{"compound": "NiCuGaAl", "space_group": "No. 216", "method": "PBEsol+DMFT", "largest lasting moment of a d shell in the paramagnet [μB]": 0.012, "largest instantaneous moment of a d shell [μB]": 0.925, "mass enhancement of the quasiparticles": 1.073}
{"compound": "SrYAl3Ga", "space_group": "R3m", "method": "HSE", "formation energy [eV per atom]": -0.42}